DFT results

crystal	symmetry	case	functional	frequency at 50% cumulative lattice thermal conductivity [cm-1]	frequency at 90% cumulative lattice thermal conductivity [cm-1]
ZrPN3	No. 15	evaluated at temperature T = 300 K	DFT (r2SCAN)	74	290
MnHf4(PO4)6	No. 148	evaluated at temperature T = 300 K	r2SCAN+U	50	145